Task: estimate the r2SCAN result for monoclinic Ba(SCN)Cl [No. 11] (300 K).
Answer: lattice contribution to the thermal conductivity 1.3 W/(m·K), isotopically pure lattice thermal conductivity 1.3 W/(m·K), phonon thermal conductivity κ<sub>ph</sub> in grains of size 100 nm 1.0 W/(m·K) and C<sub>V</sub> 1.44 MJ/(m³ K)

Q: What does r²SCAN+rVV10 give for monoclinic MgPSeS<sub>2</sub> [No. 12] (600 K)?
A: The lattice contribution to the thermal conductivity is 2.9 W/(m·K), the isotopically pure lattice thermal conductivity is 2.9 W/(m·K), the phonon thermal conductivity κ<sub>ph</sub> in grains of size 100 nm is 2.1 W/(m·K), the lattice thermal diffusivity α<sub>L</sub> is 1.6 mm²/s, the C<sub>V</sub> is 1.80 MJ/(m³ K) and the specific-heat-weighted anharmonic phonon linewidth in percent of frequency is 3.3.

Q: What does r2SCAN give for orthorhombic Y<sub>2</sub>O<sub>2</sub>(CO<sub>3</sub>) [No. 63] (300 K)?
A: The lattice thermal conductivity along the a axis is 3.9 W/(m·K), the LTC along the b-axis is 3.4 W/(m·K) and the LTC along the c-axis is 4.3 W/(m·K).

Q: What does r²SCAN+rVV10 give for Rb2Nb3Cl9 [C2/m] (at 300 K)?
A: The lattice contribution to the thermal conductivity is 0.45 W/(m·K), the isotopically pure lattice thermal conductivity is 0.45 W/(m·K), the phonon thermal conductivity κ<sub>ph</sub> in grains of size 100 nm is 0.40 W/(m·K), the lattice thermal diffusivity α<sub>L</sub> is 0.30 mm²/s, the C<sub>V</sub> is 1.47 MJ/(m³ K) and the specific-heat-weighted anharmonic phonon linewidth in percent of frequency is 3.3.

Q: What does r²SCAN+U give for orthorhombic ZnNiPtO<sub>4</sub> [No. 74] (300 K)?
A: The lattice contribution to the thermal conductivity is 36 W/(m·K), the isotopically pure lattice thermal conductivity is 37 W/(m·K), the phonon thermal conductivity κ<sub>ph</sub> in grains of size 100 nm is 13 W/(m·K), the lattice thermal diffusivity α<sub>L</sub> is 13 mm²/s, the C<sub>V</sub> is 2.85 MJ/(m³ K) and the specific-heat-weighted anharmonic phonon linewidth in percent of frequency is 0.78.

Task: estimate the r²SCAN+rVV10 result for orthorhombic CuVO<sub>4</sub> [No. 74] (300 K).
Answer: lattice thermal conductivity along the a axis 17 W/(m·K), LTC along the b-axis 7.1 W/(m·K) and LTC along the c-axis 1.4 W/(m·K)

Task: estimate the r2SCAN result for tetragonal Cu<sub>3</sub>PS<sub>4</sub> [No. 121] (300 K).
Answer: lattice thermal conductivity along the a axis 4.3 W/(m·K), LTC along the b-axis 4.3 W/(m·K) and LTC along the c-axis 4.6 W/(m·K)

Task: estimate the r2SCAN result for cubic VIrGe [No. 216] (600 K).
Answer: lattice contribution to the thermal conductivity 16 W/(m·K), isotopically pure lattice thermal conductivity 16 W/(m·K), phonon thermal conductivity κ<sub>ph</sub> in grains of size 100 nm 9.1 W/(m·K), lattice thermal diffusivity α<sub>L</sub> 6.3 mm²/s, C<sub>V</sub> 2.50 MJ/(m³ K) and specific-heat-weighted anharmonic phonon linewidth in percent of frequency 0.74

Q: What does r2SCAN give for rhombohedral CaPtF<sub>6</sub> [No. 148] (300 K)?
A: The lattice contribution to the thermal conductivity is 1.8 W/(m·K), the isotopically pure lattice thermal conductivity is 1.8 W/(m·K), the phonon thermal conductivity κ<sub>ph</sub> in grains of size 100 nm is 1.7 W/(m·K), the lattice thermal diffusivity α<sub>L</sub> is 0.78 mm²/s, the C<sub>V</sub> is 2.34 MJ/(m³ K) and the specific-heat-weighted anharmonic phonon linewidth in percent of frequency is 6.2.

Q: What does r2SCAN give for CuPt-ordered GaAs<sub>0.5</sub>P<sub>0.5</sub> (600 K)?
A: The lattice contribution to the thermal conductivity is 19 W/(m·K), the isotopically pure lattice thermal conductivity is 19 W/(m·K), the phonon thermal conductivity κ<sub>ph</sub> in grains of size 100 nm is 8.7 W/(m·K), the lattice thermal diffusivity α<sub>L</sub> is 9.9 mm²/s, the C<sub>V</sub> is 1.88 MJ/(m³ K) and the specific-heat-weighted anharmonic phonon linewidth in percent of frequency is 1.3.

Q: What does r2SCAN give for Na3CaMg3AlF14 [R-3m] (at 300 K)?
A: The lattice thermal conductivity along the a axis is 2.0 W/(m·K), the LTC along the b-axis is 2.0 W/(m·K) and the LTC along the c-axis is 2.3 W/(m·K).

Task: estimate the r2SCAN result for monoclinic SrRuN<sub>3</sub> [No. 10] (300 K) (remark: metallic, and in good metals electrons carry most of the heat; the lattice part leaves out scattering by electrons, so may be too high).
Answer: lattice thermal conductivity along the a axis 4.1 W/(m·K), LTC along the b-axis 2.3 W/(m·K) and LTC along the c-axis 3.7 W/(m·K)